When alpha-quartz germanium dioxide is calculated with DFT-r2SCAN, the total spin moment per formula unit is 0.00 μB.
When BaSr2AlO in P4/mmm is calculated with r²SCAN+rVV10, the total spin moment per formula unit is 0.00 μB.
We ran r²SCAN+rVV10 on Sc7Sb3Te6 in P-31m and found that its total spin moment per formula unit is 0.00 μB.
We ran DFT-r2SCAN on TlLa2CuO6 in P2_1/c and found that its total spin moment per formula unit is 0.00 μB.
When NaRa3SbO6 in R-3c is calculated with DFT-r2SCAN, the total spin moment per formula unit is 0.00 μB.
We ran DFT-r2SCAN on Ni2PbO4 in Fd-3m (remark: another spin order may be lower) and found that its total spin moment per formula unit is 4.00 μB.
When TiIrO4 in Pmmm is calculated with DFT-r2SCAN, the total spin moment per formula unit is 0.00 μB.
When Sr2MnOF6 in Cc is calculated with PBE+U (remark: another spin order may be lower), the total spin moment per formula unit is 3.0 μB.
We ran DFT-PBE on MoVTe4 in P-6m2 and found that its total spin moment per formula unit is 0.93 μB.
When MnNi2Al3 in P4/mmm is calculated with DFT-r2SCAN, the total spin moment per formula unit is 2.9 μB.
When MgZr2Cu2 in P4/mbm is calculated with DFT-r2SCAN (remark: the magnetic order is undecided), the total spin moment per formula unit is 0.00 μB.
We ran DFT-PBEsol on AgNaVF6 in F-43m (remark: another spin order may be lower) and found that its total spin moment per formula unit is 1.00 μB.
We ran r²SCAN+rVV10 on Ba2AgSb in Fm-3m and found that its total spin moment per formula unit is 0.00 μB.
We ran r²SCAN+rVV10 on ZrAl2Ge in I4/mmm and found that its total spin moment per formula unit is 0.00 μB.
When Ca2RhH6 in P4/mmm is calculated with DFT-r2SCAN, the total spin moment per formula unit is 0.00 μB.
We ran r²SCAN+rVV10 on YReNi4 in F-43m (remark: another spin order may be lower) and found that its total spin moment per formula unit is 4.04 μB.
We ran DFT-r2SCAN on CaRhF6 in R-3 and found that its total spin moment per formula unit is 1.00 μB.
We ran DFT-PBEsol on TiP in I41md and found that its total spin moment per formula unit is 0.35 μB.
We ran r²SCAN+U on Y4NiMn3O12 in P-1 and found that its total spin moment per formula unit is 13.0 μB.
We ran r²SCAN+rVV10 on KBa2Ge3SbSe in Fmm2 and found that its total spin moment per formula unit is 0.00 μB.
When CaLaCrMoO6 in Pc is calculated with r²SCAN+U, the total spin moment per formula unit is 1.0 μB.
When W5B4C in P-4m2 is calculated with DFT-r2SCAN, the total spin moment per formula unit is 0.00 μB.
When BiHf4Te3 in P-6m2 is calculated with rev-vdW-DF2, the total spin moment per formula unit is 0.00 μB.
We ran r²SCAN+rVV10 on AgHgGa3Sb4 in P-43m and found that its total spin moment per formula unit is 0.00 μB.